According to r²SCAN+rVV10 with HSE06 band edges, TaB$_2$(10$\bar{1}$1) deposited on InNbO$_4$(110) (remark: this method failed a lab check: a barrier's change between two metals on one substrate) has an n-type SBH of 0.91 eV and a p-type SBH of 3.96 eV.
At the r2SCAN meta-GGA level, Zn$_2$InTeO$_6$ (space group C2/c) shows an n-type DOS effective mass of 3.2 m0, a CB effective density of states at 300 K of 1.4e+20 per cm³, a splitting between the lowest CB and the next like-spin CB of 2.27 eV, a hole eff. mass of 3.4 m0, a m$_{dh}$* of 5.8 m0 and a N$_v$ at 300 K of 3.5e+20 per cm³.
At the r2SCAN meta-GGA level, LaYPt$_{10}$ (space group Pmmm) shows an energy width ΔE of the hyperbolic window of 0.00 eV and an average interband dielectric loss factor ε″ over the 800–2500 nm band of 43.
According to PET-MAD-S 1.6 (machine-learned potential), neutral W$_{Se}$ (next to 3 W) in TaWSe$_4$ (space group P$\bar{6}$m2) (relative to the pure elements, supercell of 24 atoms) (remark: doubtful: it includes the strain energy of another functional's geometry) has a ΔE$_f$ of 4.9 eV.
According to r2SCAN meta-GGA, Mg8Cu2Au (space group C2/m) has a plasma energy ħω_p of 6.40 eV, a v$_F$,rms of 9.64 ×10⁵ m/s, a ρλ of 12.2 ×10⁻¹⁶ Ω m², a minimum plasma energy ħω_p of 5.73 eV, a maximum Drude plasma frequency of 6.77 eV and a resistivity–mean free path product along the best axis of 11.2 ×10⁻¹⁶ Ω m².
According to r²SCAN with spin–orbit coupling, Bi$_2$GeSe$_4$ (space group R3m) (remark: The undoped crystal's own electrons and holes change the coefficient by 10 μV/K or more up to 10¹⁹ per cm³ at 300 K, up to 10²⁰ at 600 K and up to 10²⁰ at 900 K, and the second set's often at heavier doping and lower temperature too. Those values, of which some even have their sign reversed, hang on the overlap, and on giving electrons and holes the same relaxation time. r2SCAN can close a real gap. HSE06 gives these bands a gap of 0.03 eV) has a Seebeck coefficient at zero doping and 300 K with 1/τ(E) ∝ DOS(E) of 10 μV K⁻¹, a Seebeck coefficient at zero doping and 600 K with 1/τ(E) ∝ DOS(E) of -35 μV K⁻¹ and a Seebeck coefficient at zero doping and 900 K with 1/τ(E) ∝ DOS(E) of -49 μV K⁻¹.
According to r2SCAN meta-GGA, KTl$_2$Rh$_3$F$_{12}$ (space group R$\bar{3}$m) has an n-type DOS effective mass of 7.3 m0, a CB effective density of states at 300 K of 5e+20 per cm³, an energy separation between the two lowest conduction bands of 0.00 eV, a hole eff. mass of 8.3 m0, a m$_{dh}$* of 8.9 m0 and a N$_v$ at 300 K of 6.7e+20 per cm³.
At the r²SCAN+rVV10 and r²SCAN level, InSb$_3$S$_6$ (space group P2$_1$/m) shows an electron–LO-phonon coupling constant α$_e$ of 2.25, an electron polaron binding energy of 53 meV, an electron polaron effective mass of 1.2 m0, a Fröhlich electron-phonon coupling parameter for holes of 2.08, an E$_{bind}$ of the hole polaron of 50 meV and a hole polaron effective mass of 1.2 m0.